Computed values

NaCl-type LaSb by r²SCAN -> zinc-blende relative energy ΔE_ZB 564 meV/atom